compound & case & theory & remark & transition level above valence band (+2/+1) [eV] & transition level below conduction band (+2/+1) [eV] \\
\hline
amorphous indium-gallium-zinc-oxygen (14.3 at.% In, 14.3 at.% Ga, 14.3 at.% Zn and 57.1 at.% O) & Ni$_\text{i}$, site average & HSE06 & this method failed its lab check; a learned potential made the glass; often metastable & 2.70 & 0.00 \\